Computed values

Compound & Symmetry & Theory & Remark & Result \\
\hline
film of ZrSe$_{3}$(001) on Si(110) & - & r2SCAN+rVV10 with HSE06 band edges & - & valence offset (film less substrate) -0.174 eV; conduction offset (film less substrate) -0.343 eV \\
Bi$_{2}$K$_{3}$O$_{12}$V$_{3}$ & C2/c & r2SCAN shifted to the HSE06 gap & - & refractive index at long wavelengths 2.00; electronic permittivity 4.01; refractive index at 589 nm 2.06; birefringence at long wavelengths 0.037; birefringence at 589 nm 0.041; Abbe number 22 \\
F$_{6}$HgK$_{2}$Na & P2$_{1}$/c & r2SCAN meta-GGA & - & magnetic moment 0.10 μB per atom \\
ZrSnTe4 & Cmc21 & HSE06 hybrid DFT & - & computed least direct gap 0.58 eV \\
MoPdPt & Imm2 & r2SCAN meta-GGA & metallic, and in good metals electrons carry most of the heat & bulk over shear modulus 2.15; longitudinal sound speed 5.44 km/s; transverse sound speed 2.91 km/s; mean sound speed 3.25 km/s; Debye temperature 393 K; minimum lattice thermal conductivity 1.0 W/(m K) \\
Tl2SrCeS4 & P2/m & r2SCAN+rVV10 shifted to the HSE06 gap & - & computed onset above band gap 0.77 eV; onset of direct absorption at 10 per μm 2.41 eV; direct absorption at 589 nm 3.3 per μm; efficiency of an ideal solar cell 0.5 μm thick by direct absorption 13.4 % \\
CsFeO$_{6}$Os & P312 & r2SCAN+U & - & hole mass (in the ab plane) 5.3 m_e \\
CaLa2MoO6 & P21/c & r2SCAN+U & - & elastic constant (C11) 232 GPa; elastic constant (C12) 133 GPa; elastic constant (C13) 93.2 GPa; elastic constant (C22) 228 GPa; elastic constant (C23) 96.1 GPa; elastic constant (C33) 219 GPa \\
CH6ClN2NaO2 & Pmn21 & r2SCAN+rVV10 & - & electron mass (along a) 0.56 m_e; electron mass (along c) 0.57 m_e; electron mass (along b) 0.62 m_e \\
Ba$_{2}$CaP$_{2}$ & P2$_{1}$/c & r2SCAN+rVV10 & - & mean on site force constant (Ba) 55 N/m; mean on site force constant (Ca) 104 N/m; mean on site force constant (P) 77 N/m \\
Li-doped SiO$_{2}$ glass (5 cation % Li) & - & r2SCAN+rVV10 & a learned potential made the glass & density 2.250 g/cm³; Young's modulus 67.443 GPa; mean coordination of the cations 3.976; mean bond length 1.636 Å; formation energy -2.947 eV/atom \\
Sn$_{15.8}$Si$_{10.4}$Zn$_{5.4}$In$_{4.3}$O$_{64.2}$ glass & - & r2SCAN+rVV10 & a learned potential made the glass & density 5.281 g/cm³; Young's modulus 98.827 GPa; mean coordination of the cations 5.102; mean bond length 1.966 Å; formation energy -2.077 eV/atom \\